Rh₂Zr₃Sc₂ [C2/m]; r2SCAN; Vzz(Sc) 1.73 ×10²¹ V/m²; quadrupole asymmetry parameter for scandium 0.21; Sc quadrupolar coupling constant CQ (absolute value) 9.20 MHz; highest zero-field quadrupole resonance frequency of the Sc nuclei 1.96 MHz; Vzz(Rh) -8.04 ×10²¹ V/m²; quadrupole asymmetry parameter for rhodium 0.91
Zn₂Pt₄Y₃ [C2/m]; r2SCAN; Vzz(Zn) 5.25 ×10²¹ V/m²; quadrupole asymmetry parameter for zinc 0.61; Zn quadrupolar coupling constant CQ (absolute value) 15.5 MHz; highest zero-field quadrupole resonance frequency of the Zn nuclei 4.37 MHz
GaCo₅S₈ [F4̄3m]; r2SCAN; Vzz(Ga) 0.36 ×10²¹ V/m²; quadrupole asymmetry parameter for gallium 0.00; Ga quadrupolar coupling constant CQ (absolute value) 1.50 MHz; highest zero-field quadrupole resonance frequency of the Ga nuclei 0.750 MHz
C₁₄H₁₆ClNO₂ [P2₁]; r2SCAN+rVV10; Vzz(N) -8.19 ×10²¹ V/m²; quadrupole asymmetry parameter for nitrogen 0.05; N quadrupolar coupling constant CQ (absolute value) 4.05 MHz; highest zero-field quadrupole resonance frequency of the N nuclei 3.08 MHz; Vzz(Cl) 34.3 ×10²¹ V/m²; quadrupole asymmetry parameter for chlorine 0.14
BaLa4Cr4TiO15 [Cmmm]; r2SCAN+U; Vzz(Ba) -3.80 ×10²¹ V/m²; quadrupole asymmetry parameter for barium 0.14; Ba quadrupolar coupling constant CQ (absolute value) 21.7 MHz; highest zero-field quadrupole resonance frequency of the Ba nuclei 10.9 MHz; Vzz(Ti) -1.50 ×10²¹ V/m²; quadrupole asymmetry parameter for titanium 0.66
C₄N₂S₆F₁₆As₂ [P1̄]; r2SCAN+rVV10; Vzz(As) -1.27 ×10²¹ V/m²; quadrupole asymmetry parameter for arsenic 0.82; As quadrupolar coupling constant CQ (absolute value) 9.57 MHz; highest zero-field quadrupole resonance frequency of the As nuclei 5.30 MHz; Vzz(N) -7.38 ×10²¹ V/m²; quadrupole asymmetry parameter for nitrogen 0.31
Y3Pt2ZnIn3 [P-62m]; r2SCAN; Vzz(In) -10.9 ×10²¹ V/m²; quadrupole asymmetry parameter for indium 0.56; In quadrupolar coupling constant CQ (absolute value) 204 MHz; highest zero-field quadrupole resonance frequency of the In nuclei 33.1 MHz
La2PTe [R-3m]; r2SCAN+rVV10; Vzz(La) 0.38 ×10²¹ V/m²; quadrupole asymmetry parameter for lanthanum 0.00; La quadrupolar coupling constant CQ (absolute value) 1.91 MHz; highest zero-field quadrupole resonance frequency of the La nuclei 0.409 MHz; Vzz(P) 0.40 ×10²¹ V/m²; quadrupole asymmetry parameter for phosphorus 0.00
Ca3Ag2Br8 [C2/m]; r2SCAN+rVV10; Vzz(Ag) 11.4 ×10²¹ V/m²; quadrupole asymmetry parameter for silver 0.01
Ti₂Lu₂O₅Se₂ [I4/mmm]; r2SCAN; Vzz(Lu) 11.9 ×10²¹ V/m²; quadrupole asymmetry parameter for lutetium 0.00; Lu quadrupolar coupling constant CQ (absolute value) 1005 MHz; highest zero-field quadrupole resonance frequency of the Lu nuclei 215 MHz; Vzz(Ti) 2.71 ×10²¹ V/m²; quadrupole asymmetry parameter for titanium 0.00
La2Ta2O7F2 [C2/m]; r2SCAN; Vzz(La) 6.71 ×10²¹ V/m²; quadrupole asymmetry parameter for lanthanum 0.26; La quadrupolar coupling constant CQ (absolute value) 33.4 MHz; highest zero-field quadrupole resonance frequency of the La nuclei 7.11 MHz; Vzz(Ta) 15.1 ×10²¹ V/m²; quadrupole asymmetry parameter for tantalum 0.32
C₃H₇ClOSn [P2₁/c]; r2SCAN+rVV10; Vzz(Cl) 9.07 ×10²¹ V/m²; quadrupole asymmetry parameter for chlorine 0.36; Cl quadrupolar coupling constant CQ (absolute value) 17.9 MHz; highest zero-field quadrupole resonance frequency of the Cl nuclei 9.15 MHz
Cu₄Sr₃Si₂ [C2/m]; r2SCAN; Vzz(Si) 1.32 ×10²¹ V/m²; quadrupole asymmetry parameter for silicon 0.41
PtLaGe₂ [Cmcm]; r2SCAN; Vzz(La) 3.33 ×10²¹ V/m²; quadrupole asymmetry parameter for lanthanum 0.04; La quadrupolar coupling constant CQ (absolute value) 16.6 MHz; highest zero-field quadrupole resonance frequency of the La nuclei 3.55 MHz
Ag₂BaGeSe₂S₂ [C2]; r2SCAN+rVV10; Vzz(Ba) -3.19 ×10²¹ V/m²; quadrupole asymmetry parameter for barium 0.43; Ba quadrupolar coupling constant CQ (absolute value) 18.2 MHz; highest zero-field quadrupole resonance frequency of the Ba nuclei 9.39 MHz; Vzz(Ge) -2.11 ×10²¹ V/m²; quadrupole asymmetry parameter for germanium 0.09
Ru₃Hf₃GeSi₂ [P6̄2m]; r2SCAN; Vzz(Si) 0.03 ×10²¹ V/m²
MoScLaO₆ [P312]; r2SCAN; Vzz(O) 1.33 ×10²¹ V/m²; quadrupole asymmetry parameter for oxygen 0.67; O quadrupolar coupling constant CQ (absolute value) 0.823 MHz; highest zero-field quadrupole resonance frequency of the O nuclei 0.230 MHz
Ca2Ag2Si [Immm]; r2SCAN; Vzz(Si) 1.19 ×10²¹ V/m²; quadrupole asymmetry parameter for silicon 0.94
C₁₃H₁₄BrNO₃S [P1̄]; r2SCAN+rVV10; Vzz(N) 2.78 ×10²¹ V/m²; quadrupole asymmetry parameter for nitrogen 0.27; N quadrupolar coupling constant CQ (absolute value) 1.37 MHz; highest zero-field quadrupole resonance frequency of the N nuclei 1.12 MHz; Vzz(S) -1.11 ×10²¹ V/m²; quadrupole asymmetry parameter for sulfur 0.57
CaAuZn2Ga [Imm2]; r2SCAN; Vzz(Ca) 1.90 ×10²¹ V/m²; quadrupole asymmetry parameter for calcium 0.06; Ca quadrupolar coupling constant CQ (absolute value) 1.88 MHz; highest zero-field quadrupole resonance frequency of the Ca nuclei 0.403 MHz; Vzz(Ga) -2.37 ×10²¹ V/m²; quadrupole asymmetry parameter for gallium 0.77
ZnFrBP₂O₈ [P1̄]; r2SCAN; Vzz(Fr) 8.29 ×10²¹ V/m²; quadrupole asymmetry parameter for francium 0.52; Vzz(Zn) -1.87 ×10²¹ V/m²; quadrupole asymmetry parameter for zinc 0.41; Zn quadrupolar coupling constant CQ (absolute value) 5.50 MHz; highest zero-field quadrupole resonance frequency of the Zn nuclei 1.60 MHz
SrCaP2 [P-62m]; r2SCAN+rVV10; Vzz(Sr) -2.90 ×10²¹ V/m²; quadrupole asymmetry parameter for strontium 0.35; Sr quadrupolar coupling constant CQ (absolute value) 21.4 MHz; highest zero-field quadrupole resonance frequency of the Sr nuclei 3.53 MHz; Vzz(Ca) -1.21 ×10²¹ V/m²; quadrupole asymmetry parameter for calcium 0.09
Ga₂Ni₂Y₃ [Pbcm]; r2SCAN; Vzz(Ni) 6.10 ×10²¹ V/m²; quadrupole asymmetry parameter for nickel 0.07; Ni quadrupolar coupling constant CQ (absolute value) 23.9 MHz; highest zero-field quadrupole resonance frequency of the Ni nuclei 11.9 MHz
AgCmSe₂ [P4̄2₁m]; r2SCAN+rVV10; Vzz(Ag) 5.45 ×10²¹ V/m²; quadrupole asymmetry parameter for silver 0.00; Vzz(Se) 10.5 ×10²¹ V/m²; quadrupole asymmetry parameter for selenium 0.62